DFT results

With DFT (r2SCAN), we obtain for SrZnOSe in P63mc (at 300 K) a cubic force at classical thermal amplitudes (% of harmonic) of 22, a percent of heat-carrying phonon scattering due to four-phonon processes of 12 and a coherences' conductivity κ_C as a percentage of total lattice thermal conductivity of 2.
Calculations on hexagonal Cs1 Np1 S2 in P63/mmc, hexagonal with r²SCAN+rVV10 yield an E_form of -1.93 eV atom⁻¹.
Calculations on tetragonal Au1 La2 P3 Pt4 in P-4m2, tetragonal with DFT (r2SCAN) yield an Au 5d electron count per atom (filled states) of 9.6, an E_F-referenced center of mass of the occupied Au 5d partial DOS of -4.77 eV, a P 3p electron count per atom (filled states) of 3.6 and an E_F-referenced center of mass of the occupied P 3p partial DOS of -4.67 eV.
Calculations on cubic Fe4 Nb1 Ni1 in F-43m, cubic with DFT (r2SCAN) yield an unscreened free-electron (Drude) plasma energy of 2.81 eV, a lowest plasmon energy of 10.20 eV, a −ε′/ε″ (633 nm) of 0.10, a solar absorptance of an opaque sample of 38 %, a VLT (10 nm film) of 18 % and a mean interband ε″ (800–2500 nm) of 59.
With hybrid DFT (HSE06), we obtain for tetragonal Cd1 Mg1 Sb4 Sn2 in I-4, tetragonal a calculated E_gap of 0.59 eV.
Calculations on cubic Am1 Br6 Cs2 Li1 in Fm-3m, cubic with hybrid DFT (HSE06) yield a calculated E_gap of 2.44 eV.
Calculations on orthorhombic As2 Cu5 Sr1 in Immm, orthorhombic with DFT (r2SCAN) yield a bulk resistivity times mean free path along the axis where the product is largest of 20.7 ×10⁻¹⁶ Ω m².
With PET-OMAD-S (machine-learned potential), we obtain for a (100) slab of stannite Ag2CdGeSe4 (5.9 Å slab) a surface energy per unit area of 0.50 J m⁻².
Calculations on trigonal Al2 S3 Y1 in P-3m1, trigonal with PET-OMat-S (machine-learned potential) yield a min. optical phonon freq. at Γ (imag. as negative) of 73.46 cm^-1.
With DFT (r2SCAN), we obtain for orthorhombic Al1 F5 Sn1 in Immm, orthorhombic an E above hull of 97 meV/atom, a cohesion energy of 4.75 eV atom⁻¹, a ρ of 3.85 g/cm^3 and a spin-orbit-corrected formation energy per atom of -3.139 eV atom⁻¹.
With r²SCAN shifted to the HSE06 gap, we obtain for monoclinic Cl2 Cs3 F6 Re1 in C2/m, monoclinic a calculated E_onset − E_g of 0.02 eV and a limiting efficiency of a 0.5-micrometre-thick solar cell based on the direct absorption spectrum of 4.8 %.
Calculations on BaAcAlS4 in P21/m with r²SCAN+rVV10 yield a m_e* of 0.70 mₑ.
With DFT (r2SCAN), we obtain for Y3Cu2Ga9 in Immm a hyperbolic bandwidth of 0.00 eV, a metric chroma (C*) of 3, a perceptual lightness L* of 82, an a* (CIE 1976 L*a*b*) of -1, a b* component in CIE L*a*b* color space of 2.9 and a smallest eigenvalue of the plasma frequency tensor of 3.63 eV.
Calculations on Zr2Se in P63/mmc with isotropic Eliashberg theory in r²SCAN yield an isotropic Eliashberg T_c (r2SCAN, SOC-corrected where applicable) of 0.0 K.
With DFT (r2SCAN), we obtain for a (104) slab of tetragonal Ir2 La1 Ti2 in I4/mmm, tetragonal a surface energy per unit area of 1.70 J m⁻².
Calculations on tetragonal Co1 Mo4 Nb5 in P4/mmm, tetragonal with DFT (r2SCAN) yield a Bader partial charge averaged over Nb sites of 0.63 e, a Bader partial charge averaged over Mo sites of -0.58 e and a Bader partial charge averaged over Co sites of -0.84 e.
With r²SCAN+U, we obtain for triclinic F6 Mg1 O2 V2 in P1, triclinic (absolute temperature 600 K) a phonon frequency below which 50% of the heat is carried of 58 cm^-1 and a phonon frequency below which 90% of the heat is carried of 320 cm^-1.
With RPBE, we obtain for monoclinic Br2 Hg3 Se2 in C2/m, monoclinic (remark: it relaxed far from the starting structure) an E_form of -0.27 eV atom⁻¹.
With DFT (r2SCAN), we obtain for tetragonal Al1 Fe3 Pt12 in P4/mmm, tetragonal a Fe-projected spin moment magnitude from a calculation with spin-orbit coupling of 3.60 μ_B.
With DFT (r2SCAN), we obtain for rhombohedral sodium hexanitrorhodate(III) in R-3m, rhombohedral a m_e* of 8.70 mₑ.
With DFT (r2SCAN), we obtain for Ca2PdPt3Al4 in P-4m2 a G of 21.3 GPa, a Young's modulus of 60.1 GPa, a negative ratio of transverse to axial strain of 0.41, a ρ of 7.81 g/cm^3, a bulk modulus B of 108 GPa and a universal anisotropy index A^U of 1.5.
With DFT (r2SCAN), we obtain for CsSb(PO4)2 in P-3 (at 300 K) a κ_L,a of 3.0 W m-1 K-1, a κ_lat (b axis) of 3.0 W m-1 K-1 and a κ_ph ∥ c of 0.98 W m-1 K-1.
With DFT (r2SCAN), we obtain for orthorhombic Cr1 Ir5 V2 in Pbam, orthorhombic an EFG tensor eigenvalue V_zz for V of -0.58 ×10²¹ V/m², a V quadrupolar asymmetry parameter η_Q of 0.14, a magnitude of the V quadrupole coupling constant of 0.724 MHz, a highest NQR transition frequency for V of 0.155 MHz, an EFG tensor eigenvalue V_zz for Cr of 2.03 ×10²¹ V/m² and a Cr quadrupolar asymmetry parameter η_Q of 0.35.
With HISS, we obtain for SmNiSi in I41md a calculated E_gap of 0.00 eV.
With DFT (r2SCAN), we obtain for Ta5Rh4Pt in P4/mmm a N(E_F) including spin-orbit coupling of 0.71 per eV per atom and a spin-orbit-corrected cohesive energy E_coh of 6.91 eV atom⁻¹.
Calculations on triclinic Cd1 Hg1 Se3 Te1 Zn2 in P1, triclinic with Stillinger-Weber (force field) yield an atomic volume of 26.7 Å³/atom.
With r²SCAN+rVV10, we obtain for Sr2OI2 in Ibam an EFG tensor eigenvalue V_zz for Sr of 10.6 ×10²¹ V/m², a Sr quadrupolar asymmetry parameter η_Q of 0.21, a magnitude of the Sr quadrupole coupling constant of 77.8 MHz, a highest NQR transition frequency for Sr of 12.9 MHz, an EFG tensor eigenvalue V_zz for O of -0.97 ×10²¹ V/m² and an O quadrupolar asymmetry parameter η_Q of 0.85.
With DFT (r2SCAN), we obtain for a (10-10) slab of hexagonal Al3 C3 Y1 in P63/mmc, hexagonal (terminated by Al2C (out of Al3C3), with AlC2 (out of Al3C3) and 2 Y beneath, from the bulk band edges) a surface ionisation energy of 3.73 eV.
With r²SCAN on a learned potential's paths, we obtain for Ba vacancy hopping in orthorhombic barium metavanadate in C222, orthorhombic (ion charge: 2, path: the easiest) a migration energy of 1.74 eV.
Calculations on a substitutional Hf impurity at the Ta site in hexagonal Mo1 Nb2 P5 Ta2 in P-6m2, hexagonal (1 in every 6 substituted) with PET-MAD-S 1.6 (machine-learned potential) yield a ΔE_sub of -0.61 eV.
Calculations on Y2TaMnSi2 in P-4m2 with DFT (r2SCAN) yield an ε_2 at 3 eV excluding the intraband (Drude) term of 14 and an ε_2 at 5 eV excluding the intraband (Drude) term of 9.2.
Calculations on Ti3S4Te2 in C2/m with optB88-vdW yield a DOS near E_F (about ±0.2 eV) of 0.279 states/eV per atom.